We ran DFT-HSE06 on MnCo<sub>3</sub>Li<sub>4</sub>O<sub>8</sub> (space group No. 2) and found that its calculated band gap is 2.82 eV.

When Bi2LaGaO6 (space group R3) is calculated with DFT-r2SCAN, the median energy of the optical transitions is 6.512 eV.

When F-43m CuI(110) on F-43m TmNiSb(110) is calculated with r²SCAN+rVV10 with HSE06 band edges (remark: 4f levels left out), the valence offset (film less substrate) is -0.84 eV and the conduction offset (film less substrate) is 1.33 eV.

We ran r²SCAN+rVV10 on amorphous Si79B21 oxynitride with 29% N (remark: a learned potential made the glass) and found that its mean Born charge (B) is 2.06 e, its mean Born charge (N) is -1.98 e, its mean Born charge (O) is -1.72 e and its mean Born charge (Si) is 3.23 e.